DFT results

Sr2BN2Cl (Pnma), electrons by r2SCAN + spin-orbit coupling => highest power factor over relaxation time (300 K) 2.7 ×10¹⁰ W/(m K² s), highest power factor over relaxation time (600 K) 7.5 ×10¹⁰ W/(m K² s), highest power factor over relaxation time (900 K) 14 ×10¹⁰ W/(m K² s)
AgF₆KTi (P312, no. 149) by r²SCAN => volume 17.2 Å³/atom
Ga₃RhSr₄ (Pmm2, no. 25) by r²SCAN => shear modulus 19.1 GPa, Young's modulus 48.4 GPa, Poisson ratio 0.27, density 4.61 g/cm³, hydrostatic bulk modulus 33.8 GPa, universal anisotropy index 0.70
P₈Sr₅ (C2/m, no. 12) by r2SCAN+rVV10 => energy above hull 5 meV/atom, cohesive energy 4.00 eV/atom, density 3.42 g/cm³